Computed values

| Formula | Symmetry | Theory | Formation energy relative to the convex hull [meV atom⁻¹] | Atomisation energy per atom [eV/atom] | D(E$_F$) [per eV per atom] | Bare electronic specific heat coefficient γ [mJ/(mol K²)] | Crystal density [g/cc] |
|---|---|---|---|---|---|---|---|
| Zr2Ti5Co2Pd | P4/mbm | r²SCAN | 52 | 5.09 | 1.06 | 25.0 | 6.45 |
| Cr$_5$Ge$_3$B | #193 | r²SCAN | 99 | 3.92 | 0.52 | 11.07 | 7.41 |